Formula; Space group; Functional; Result
Rh5Ni4; I4/mmm, tetragonal; PBEsol+DMFT; electronic specific heat coefficient 64.764 mJ/(mol K²)
CoPt2Pd; P4/mmm; PBEsol+DMFT; electronic specific heat coefficient 51.44 mJ/(mol K²)
Ca2IrSi2; C2/m, monoclinic; r2SCAN; "hull distance 25 meV atom⁻¹; energy of cohesion 4.90 eV/atom; density of states at the Fermi level 0.35 per eV per atom; Sommerfeld constant without mass enhancement 4.10 mJ/(mol K²); ρ 5.33 g/cm³; formation energy E_f calculated with spin–orbit coupling (SOC) -0.765 eV/atom"
ScMg2Ag; F-43m, cubic; r2SCAN; "hull distance 8 meV atom⁻¹; energy of cohesion 2.72 eV/atom; density of states at the Fermi level 0.52 per eV per atom; Sommerfeld constant without mass enhancement 4.84 mJ/(mol K²); ρ 4.17 g/cm³"
ThSi2-type YSi2; I41/amd; PBEsol, harmonic; "upper bound over lower bound of the lowest phononic bandgap from DFT-PBEsol (taken as 1 without a gap) 1; harmonic ZPVE at the GGA-PBEsol level 40.8 meV atom⁻¹; vibrational entropy at 298 K (PBEsol) 85.8 J/(mol K)"
K2Fe(SO4)2·2H2O; P-1, triclinic; r2SCAN+U; "phonon contribution to the entropy (T = 50 K) 32 J/(mol K); phonon contribution to the entropy (T = 100 K) 106 J/(mol K); phonon contribution to the entropy (T = 200 K) 239 J/(mol K); phonon contribution to the entropy (T = 298 K) 344 J/(mol K); phonon contribution to the entropy (T = 600 K) 580 J/(mol K); phonon contribution to the entropy (T = 1000 K) 783 J/(mol K)"
CoCuSn4; R-3m, rhombohedral; PBEsol+DMFT; electronic specific heat coefficient 7.062 mJ/(mol K²)
Mg9Cu2Al3Si7; P-6, hexagonal; r2SCAN; "hull distance 21 meV atom⁻¹; energy of cohesion 3.34 eV/atom; density of states at the Fermi level 0.15 per eV per atom; Sommerfeld constant without mass enhancement 7.6 mJ/(mol K²); ρ 2.78 g/cm³"
Ba2TaS4; I4/mmm; r2SCAN+rVV10; "hull distance 29 meV atom⁻¹; energy of cohesion 5.53 eV/atom; density of states at the Fermi level 0.28 per eV per atom; Sommerfeld constant without mass enhancement 4.55 mJ/(mol K²); ρ 5.39 g/cm³; formation energy E_f calculated with spin–orbit coupling (SOC) -1.943 eV/atom"
VFeGaC; P63mc; PBEsol+DMFT; electronic specific heat coefficient 32.428 mJ/(mol K²)
DyPd2Si; Pnma, orthorhombic; r2SCAN; "hull distance 0.0 meV atom⁻¹; density of states at the Fermi level 0.34 per eV per atom; Sommerfeld constant without mass enhancement 3.20 mJ/(mol K²); ρ 9.62 g/cm³"
La2YTa3O12; C2/c, monoclinic; a learned potential, harmonic, at constant volume, on a structure that the potential relaxed and DFT didn't; harmonic heat capacity at 298 K by a learned potential 342 J/(mol K)